a learned potential, quasi-harmonic to first order, on a structure that the potential relaxed and DFT didn't gives SnAgCa in Pnma an average linear thermal expansion coefficient at 300 K (machine-learning potential) of 16.0 10⁻⁶/K, a MLIP-predicted mode-averaged Gruneisen parameter at T = 300 K of 1.61, a thermal pressure coefficient αK_T at 300 K (MLIP) of 2.69 MPa/K, a lattice thermal expansion coefficient (1/a)(da/dT) at 300 K with an ML potential of 19.1 10⁻⁶/K, a linear thermal expansion coefficient along the b axis at 300 K from a machine-learned potential of 13.4 10⁻⁶/K and an α_c (300 K, MLIP) of 15.7 10⁻⁶/K.

a learned potential, quasi-harmonic to first order, on a structure that the potential relaxed and DFT didn't predicts that CaLaTc4Si4 in P4/mmm has an average linear thermal expansion coefficient at 300 K (machine-learning potential) of 6.7 10⁻⁶/K, a MLIP-predicted mean CLTE, 300 K to 1000 K of 7.2 10⁻⁶/K, a MLIP-predicted mode-averaged Gruneisen parameter at T = 300 K of 1.25, a thermal pressure coefficient αK_T at 300 K (MLIP) of 2.61 MPa/K, a lattice thermal expansion coefficient (1/a)(da/dT) at 300 K with an ML potential of 1.6 10⁻⁶/K and a linear thermal expansion coefficient along the b axis at 300 K from a machine-learned potential of 1.6 10⁻⁶/K.

a learned potential, quasi-harmonic to first order, on a structure that the potential relaxed and DFT didn't predicts that Zr₂MnLi₂Cl₁₂ in P312 has an average linear thermal expansion coefficient at 300 K (machine-learning potential) of 24.8 10⁻⁶/K, a MLIP-predicted mode-averaged Gruneisen parameter at T = 300 K of 1.42, a thermal pressure coefficient αK_T at 300 K (MLIP) of 2.45 MPa/K, a lattice thermal expansion coefficient (1/a)(da/dT) at 300 K with an ML potential of 25.1 10⁻⁶/K, a linear thermal expansion coefficient along the b axis at 300 K from a machine-learned potential of 25.1 10⁻⁶/K and an α_c (300 K, MLIP) of 24.2 10⁻⁶/K.

a learned potential, quasi-harmonic to first order, on a structure that the potential relaxed and DFT didn't gives Mo₃NaTe₃ in P6₃/m an average linear thermal expansion coefficient at 300 K (machine-learning potential) of 17.0 10⁻⁶/K, a MLIP-predicted mode-averaged Gruneisen parameter at T = 300 K of 1.11, a thermal pressure coefficient αK_T at 300 K (MLIP) of 1.83 MPa/K, a lattice thermal expansion coefficient (1/a)(da/dT) at 300 K with an ML potential of 21.5 10⁻⁶/K, a linear thermal expansion coefficient along the b axis at 300 K from a machine-learned potential of 21.5 10⁻⁶/K and an α_c (300 K, MLIP) of 8.1 10⁻⁶/K.

PET-OMat, quasi-harmonic to first order, on a structure that the potential relaxed and DFT didn't predicts that Ni₂Dy₂As in P6₃/mmc has an average linear thermal expansion coefficient at 300 K (machine-learning potential) of 8.0 10⁻⁶/K, a MLIP-predicted mode-averaged Gruneisen parameter at T = 300 K of 1.07, a thermal pressure coefficient αK_T at 300 K (MLIP) of 2.11 MPa/K, a lattice thermal expansion coefficient (1/a)(da/dT) at 300 K with an ML potential of 21.3 10⁻⁶/K, a linear thermal expansion coefficient along the b axis at 300 K from a machine-learned potential of 21.3 10⁻⁶/K and an α_c (300 K, MLIP) of -18.6 10⁻⁶/K.

a learned potential, quasi-harmonic to first order, on a structure that the potential relaxed and DFT didn't predicts that Bi₃NiZr₅ in P6₃/mcm has an average linear thermal expansion coefficient at 300 K (machine-learning potential) of 10.6 10⁻⁶/K, a MLIP-predicted mean CLTE, 300 K to 1000 K of 10.9 10⁻⁶/K, a MLIP-predicted mode-averaged Gruneisen parameter at T = 300 K of 1.95, a thermal pressure coefficient αK_T at 300 K (MLIP) of 3.64 MPa/K, a lattice thermal expansion coefficient (1/a)(da/dT) at 300 K with an ML potential of 8.6 10⁻⁶/K and a linear thermal expansion coefficient along the b axis at 300 K from a machine-learned potential of 8.6 10⁻⁶/K.

a learned potential, quasi-harmonic to first order, on a structure that the potential relaxed and DFT didn't predicts that Cu₃NiP₂ in Pn3̄m has an average linear thermal expansion coefficient at 300 K (machine-learning potential) of 14.7 10⁻⁶/K, a MLIP-predicted mean CLTE, 300 K to 1000 K of 15.6 10⁻⁶/K, a MLIP-predicted mode-averaged Gruneisen parameter at T = 300 K of 2.03, a thermal pressure coefficient αK_T at 300 K (MLIP) of 5.86 MPa/K, a lattice thermal expansion coefficient (1/a)(da/dT) at 300 K with an ML potential of 14.7 10⁻⁶/K and a linear thermal expansion coefficient along the b axis at 300 K from a machine-learned potential of 14.7 10⁻⁶/K.

PET-OMAD, quasi-harmonic to first order (on a structure that the potential relaxed and DFT didn't) predicts that NbLiTe₂ in P6₃/mmc has an average linear thermal expansion coefficient at 300 K (machine-learning potential) of 9.6 10⁻⁶/K, a MLIP-predicted mean CLTE, 300 K to 1000 K of 10.5 10⁻⁶/K, a MLIP-predicted mode-averaged Gruneisen parameter at T = 300 K of 0.87, a lattice thermal expansion coefficient (1/a)(da/dT) at 300 K with an ML potential of 9.5 10⁻⁶/K, a linear thermal expansion coefficient along the b axis at 300 K from a machine-learned potential of 9.5 10⁻⁶/K and an α_c (300 K, MLIP) of 9.9 10⁻⁶/K.

a learned potential, quasi-harmonic to first order, on a structure that the potential relaxed and DFT didn't gives Mo₃InTe₃ in P6₃/m an average linear thermal expansion coefficient at 300 K (machine-learning potential) of 21.5 10⁻⁶/K, a MLIP-predicted mode-averaged Gruneisen parameter at T = 300 K of 1.54, a thermal pressure coefficient αK_T at 300 K (MLIP) of 2.46 MPa/K, a lattice thermal expansion coefficient (1/a)(da/dT) at 300 K with an ML potential of 29.2 10⁻⁶/K, a linear thermal expansion coefficient along the b axis at 300 K from a machine-learned potential of 29.2 10⁻⁶/K and an α_c (300 K, MLIP) of 6.1 10⁻⁶/K.

a learned potential, quasi-harmonic to first order, on a structure that the potential relaxed and DFT didn't predicts that BeFe2(TeO3)4 in I-42d has an average linear thermal expansion coefficient at 300 K (machine-learning potential) of 9.4 10⁻⁶/K, a MLIP-predicted mean CLTE, 300 K to 1000 K of 10.7 10⁻⁶/K, a MLIP-predicted mode-averaged Gruneisen parameter at T = 300 K of 0.52, a thermal pressure coefficient αK_T at 300 K (MLIP) of 1.07 MPa/K, a lattice thermal expansion coefficient (1/a)(da/dT) at 300 K with an ML potential of 9.8 10⁻⁶/K and a linear thermal expansion coefficient along the b axis at 300 K from a machine-learned potential of 9.8 10⁻⁶/K.

PET-OMAD, quasi-harmonic to first order, on a structure that the potential relaxed and DFT didn't gives CdHgCa in P6̄2m an average linear thermal expansion coefficient at 300 K (machine-learning potential) of 28.0 10⁻⁶/K, a lattice thermal expansion coefficient (1/a)(da/dT) at 300 K with an ML potential of -1.1 10⁻⁶/K, a linear thermal expansion coefficient along the b axis at 300 K from a machine-learned potential of -1.1 10⁻⁶/K and an α_c (300 K, MLIP) of 86.4 10⁻⁶/K.

a learned potential, quasi-harmonic to first order, on a structure that the potential relaxed and DFT didn't predicts that InRh₂Dy in Fm3̄m has an average linear thermal expansion coefficient at 300 K (machine-learning potential) of 10.5 10⁻⁶/K, a MLIP-predicted mean CLTE, 300 K to 1000 K of 10.8 10⁻⁶/K, a MLIP-predicted mode-averaged Gruneisen parameter at T = 300 K of 2.03, a thermal pressure coefficient αK_T at 300 K (MLIP) of 4.60 MPa/K, a lattice thermal expansion coefficient (1/a)(da/dT) at 300 K with an ML potential of 10.5 10⁻⁶/K and a linear thermal expansion coefficient along the b axis at 300 K from a machine-learned potential of 10.5 10⁻⁶/K.

a learned potential, quasi-harmonic to first order, on a structure that the potential relaxed and DFT didn't gives La2MgRu in Fm-3m an average linear thermal expansion coefficient at 300 K (machine-learning potential) of 9.4 10⁻⁶/K, a MLIP-predicted mean CLTE, 300 K to 1000 K of 9.6 10⁻⁶/K, a MLIP-predicted mode-averaged Gruneisen parameter at T = 300 K of 1.13, a thermal pressure coefficient αK_T at 300 K (MLIP) of 1.78 MPa/K, a lattice thermal expansion coefficient (1/a)(da/dT) at 300 K with an ML potential of 9.4 10⁻⁶/K and a linear thermal expansion coefficient along the b axis at 300 K from a machine-learned potential of 9.4 10⁻⁶/K.

PET-OMat, quasi-harmonic to first order (on a structure that the potential relaxed and DFT didn't) gives PtTh₂Ge₂ in P6₃mc an average linear thermal expansion coefficient at 300 K (machine-learning potential) of 8.1 10⁻⁶/K, a MLIP-predicted mean CLTE, 300 K to 1000 K of 8.3 10⁻⁶/K, a lattice thermal expansion coefficient (1/a)(da/dT) at 300 K with an ML potential of 8.8 10⁻⁶/K, a linear thermal expansion coefficient along the b axis at 300 K from a machine-learned potential of 8.8 10⁻⁶/K and an α_c (300 K, MLIP) of 6.6 10⁻⁶/K.

a learned potential, quasi-harmonic to first order, on a structure that the potential relaxed and DFT didn't predicts that Tl₃CdTb₂ in P3m1 has an average linear thermal expansion coefficient at 300 K (machine-learning potential) of 17.2 10⁻⁶/K, a MLIP-predicted mode-averaged Gruneisen parameter at T = 300 K of 2.07, a thermal pressure coefficient αK_T at 300 K (MLIP) of 3.35 MPa/K, a lattice thermal expansion coefficient (1/a)(da/dT) at 300 K with an ML potential of 15.1 10⁻⁶/K, a linear thermal expansion coefficient along the b axis at 300 K from a machine-learned potential of 15.1 10⁻⁶/K and an α_c (300 K, MLIP) of 21.5 10⁻⁶/K.

a learned potential, quasi-harmonic to first order, on a structure that the potential relaxed and DFT didn't gives LiVPO4 in P4122 an average linear thermal expansion coefficient at 300 K (machine-learning potential) of 9.6 10⁻⁶/K, a MLIP-predicted mean CLTE, 300 K to 1000 K of 11.6 10⁻⁶/K, a MLIP-predicted mode-averaged Gruneisen parameter at T = 300 K of 1.35, a thermal pressure coefficient αK_T at 300 K (MLIP) of 3.99 MPa/K, a lattice thermal expansion coefficient (1/a)(da/dT) at 300 K with an ML potential of 8.7 10⁻⁶/K and a linear thermal expansion coefficient along the b axis at 300 K from a machine-learned potential of 8.7 10⁻⁶/K.

a learned potential, quasi-harmonic to first order, on a structure that the potential relaxed and DFT didn't gives Pb₃NiZr₅ in P6₃/mcm an average linear thermal expansion coefficient at 300 K (machine-learning potential) of 10.4 10⁻⁶/K, a MLIP-predicted mean CLTE, 300 K to 1000 K of 10.7 10⁻⁶/K, a MLIP-predicted mode-averaged Gruneisen parameter at T = 300 K of 1.88, a thermal pressure coefficient αK_T at 300 K (MLIP) of 3.55 MPa/K, a lattice thermal expansion coefficient (1/a)(da/dT) at 300 K with an ML potential of 6.7 10⁻⁶/K and a linear thermal expansion coefficient along the b axis at 300 K from a machine-learned potential of 6.7 10⁻⁶/K.

a learned potential, quasi-harmonic to first order, on a structure that the potential relaxed and DFT didn't predicts that Fe₂ZnTe₄O₁₂ in I4̄2d has an average linear thermal expansion coefficient at 300 K (machine-learning potential) of 10.5 10⁻⁶/K, a MLIP-predicted mean CLTE, 300 K to 1000 K of 11.6 10⁻⁶/K, a MLIP-predicted mode-averaged Gruneisen parameter at T = 300 K of 0.55, a thermal pressure coefficient αK_T at 300 K (MLIP) of 1.10 MPa/K, a lattice thermal expansion coefficient (1/a)(da/dT) at 300 K with an ML potential of 7.3 10⁻⁶/K and a linear thermal expansion coefficient along the b axis at 300 K from a machine-learned potential of 7.3 10⁻⁶/K.

a learned potential, quasi-harmonic to first order, on a structure that the potential relaxed and DFT didn't gives BaLa2PtO5 in P4/mbm an average linear thermal expansion coefficient at 300 K (machine-learning potential) of 11.1 10⁻⁶/K, a MLIP-predicted mean CLTE, 300 K to 1000 K of 12.0 10⁻⁶/K, a MLIP-predicted mode-averaged Gruneisen parameter at T = 300 K of 1.88, a thermal pressure coefficient αK_T at 300 K (MLIP) of 4.23 MPa/K, a lattice thermal expansion coefficient (1/a)(da/dT) at 300 K with an ML potential of 13.6 10⁻⁶/K and a linear thermal expansion coefficient along the b axis at 300 K from a machine-learned potential of 13.6 10⁻⁶/K.

a learned potential, quasi-harmonic to first order, on a structure that the potential relaxed and DFT didn't gives Ni₂NdAs₂ in I4/mmm an average linear thermal expansion coefficient at 300 K (machine-learning potential) of 15.3 10⁻⁶/K, a MLIP-predicted mean CLTE, 300 K to 1000 K of 15.8 10⁻⁶/K, a MLIP-predicted mode-averaged Gruneisen parameter at T = 300 K of 2.32, a thermal pressure coefficient αK_T at 300 K (MLIP) of 5.57 MPa/K, a lattice thermal expansion coefficient (1/a)(da/dT) at 300 K with an ML potential of 16.8 10⁻⁶/K and a linear thermal expansion coefficient along the b axis at 300 K from a machine-learned potential of 16.8 10⁻⁶/K.

a learned potential, quasi-harmonic to first order, on a structure that the potential relaxed and DFT didn't gives MgPd6BBi in P42/mmc an average linear thermal expansion coefficient at 300 K (machine-learning potential) of 12.5 10⁻⁶/K, a MLIP-predicted mean CLTE, 300 K to 1000 K of 13.1 10⁻⁶/K, a MLIP-predicted mode-averaged Gruneisen parameter at T = 300 K of 2.22, a thermal pressure coefficient αK_T at 300 K (MLIP) of 5.61 MPa/K, a lattice thermal expansion coefficient (1/a)(da/dT) at 300 K with an ML potential of 11.1 10⁻⁶/K and a linear thermal expansion coefficient along the b axis at 300 K from a machine-learned potential of 11.1 10⁻⁶/K.

a learned potential, quasi-harmonic to first order, on a structure that the potential relaxed and DFT didn't predicts that MgIr2Zn in Fm-3m has an average linear thermal expansion coefficient at 300 K (machine-learning potential) of 10.9 10⁻⁶/K, a MLIP-predicted mean CLTE, 300 K to 1000 K of 11.4 10⁻⁶/K, a MLIP-predicted mode-averaged Gruneisen parameter at T = 300 K of 2.20, a thermal pressure coefficient αK_T at 300 K (MLIP) of 5.98 MPa/K, a lattice thermal expansion coefficient (1/a)(da/dT) at 300 K with an ML potential of 10.9 10⁻⁶/K and a linear thermal expansion coefficient along the b axis at 300 K from a machine-learned potential of 10.9 10⁻⁶/K.

a learned potential, quasi-harmonic to first order, on a structure that the potential relaxed and DFT didn't predicts that Cu₂As in Fm3̄m has an average linear thermal expansion coefficient at 300 K (machine-learning potential) of 15.6 10⁻⁶/K, a MLIP-predicted mean CLTE, 300 K to 1000 K of 16.2 10⁻⁶/K, a MLIP-predicted mode-averaged Gruneisen parameter at T = 300 K of 1.96, a thermal pressure coefficient αK_T at 300 K (MLIP) of 5.09 MPa/K, a lattice thermal expansion coefficient (1/a)(da/dT) at 300 K with an ML potential of 15.6 10⁻⁶/K and a linear thermal expansion coefficient along the b axis at 300 K from a machine-learned potential of 15.6 10⁻⁶/K.

a learned potential, quasi-harmonic to first order, on a structure that the potential relaxed and DFT didn't predicts that Zn₃Ir₄Ge in Im3̄m has an average linear thermal expansion coefficient at 300 K (machine-learning potential) of 9.5 10⁻⁶/K, a MLIP-predicted mean CLTE, 300 K to 1000 K of 9.8 10⁻⁶/K, a MLIP-predicted mode-averaged Gruneisen parameter at T = 300 K of 2.28, a thermal pressure coefficient αK_T at 300 K (MLIP) of 6.60 MPa/K, a lattice thermal expansion coefficient (1/a)(da/dT) at 300 K with an ML potential of 9.5 10⁻⁶/K and a linear thermal expansion coefficient along the b axis at 300 K from a machine-learned potential of 9.5 10⁻⁶/K.